Simulation summary

DFT-r2SCAN predicts that Na$_2$LuWO$_4$(PO$_4$) (Ibca, No. 73) has an average electron effective mass of 4.20 m_0. revTPSS predicts that ordered Sr$_{0.5}$Ca$_{0.5}$Se$_2$ (P4/nbm, No. 125) has an average electron effective mass of 0.40 m_0.